DFT results

Pb2SnS3 (space group I4/mmm), on the lattice of Pb2SnSe3; LDA; computed band gap 0.18 eV